Computed values

AlB2-type yttrium diboride in P6/mmm, #191
functional: AM05
unit cell volume (3 atoms): 35.39 Å³

boron antimonide (BSb) in P6₃/mmc, #194
functional: rev-vdW-DF2
unit cell volume (4 atoms): 92.74 Å³

hcp scandium in P6₃/mmc, #194
functional: DFT (PBEsol)
volume of the unit cell: 47.25 Å³
number of atoms in the cell: 2
volume per atom: 23.63 Å³

NaTlO in R3̄m, #166
functional: rev-vdW-DF2
cell volume (hexagonal axes): 342.0 Å³
number of atoms in the cell: 18

Pt₂Li in Fd3̄m, #227
functional: HSE06 hybrid DFT
unit-cell volume (24 atoms): 400.3 Å³

iridium (Ir)
functional: DFT (PBE)
unit cell volume: 57.97 Å³
number of atoms in the cell: 4
volume per atom: 14.49 Å³

Co₃Fe in Pm3̄m, #221
functional: MACE-MPA-0 (machine-learned potential)
cell volume: 45.23 Å³
number of formula units Z: 1
volume per atom: 11.31 Å³

K₂BaCd₂S₄ in C2/m, #12
functional: HSE06 hybrid DFT
cell volume V: 551.1 Å³
number of formula units Z: 2
volume per atom: 30.61 Å³